## uranyl dichloride [Pnma]
r2SCAN meta-GGA results
electrons per atom (filled shells, Cl 3p): 5.2
band centre from the valence band top (filled shells, Cl 3p): -1.15 eV

## OsSbS [P21/c]
r2SCAN meta-GGA results
mean phonon frequency (Os): 162 cm-1
mean phonon frequency (Sb): 168 cm-1
mean phonon frequency (S): 341 cm-1